Q: What does r²SCAN+SOC give for Ag3 Bi1 Te4 (I-42m)?
A: The conventional cell volume is 545.8 Å³, the number of formula units Z is 2 and the volume per atom is 34.11 Å³.

Task: estimate the SCAN result for Ge1 Hf1 O6 Si1 (P2).
Answer: cell volume V (9 atoms) 161.0 Å³ and volume per atom 17.88 Å³

Q: What does rVV10 give for AlOCl (Pmmn)?
A: The cell volume (Z = 2) is 90.54 Å³.

Task: estimate the r²SCAN+D3(BJ)-ATM result for Ga4 S1 Te3 (Cm).
Answer: unit cell volume 455.4 Å³ and number of formula units Z 2

Task: estimate the PET-MAD-S 1.6 (machine-learned potential) result for Ba2 Hf1 S6 Zr1 (P-3m1).
Answer: unit cell volume (10 atoms) 256.1 Å³

Task: estimate the PET-OMat-S (machine-learned potential) result for Ag4 Cu1 Pd5 (P4/mmm).
Answer: unit cell volume (10 atoms) 159.1 Å³

Task: estimate the SevenNet-0 (machine-learned potential) result for Al5 As3 Sb2 (Imm2).
Answer: unit cell volume 517.5 Å³ and number of formula units Z 2

Task: estimate the r²SCAN result for Cs2 Pd3 Te4 (Fmmm).
Answer: cell volume (36 atoms) 1243 Å³ and volume per atom 34.53 Å³

Q: What does HISS give for K2 Ni4 Se1 Te3 (Amm2)?
A: The volume of the conventional unit cell (20 atoms) is 459.3 Å³.

Q: What does GGA-PBEsol give for As3 Ga4 Sb1 (I-42m)?
A: The volume of the unit cell is 384.6 Å³ and the number of atoms in the cell is 16.

Task: estimate the EAM (force field) result for Ag1 Ta1 (Cmmm).
Answer: unit cell volume 72.34 Å³ and number of formula units Z 2

Task: estimate the r²SCAN result for Cs2Pd3Hg5 (R-3m).
Answer: unit-cell volume (hexagonal axes, 30 atoms) 875.7 Å³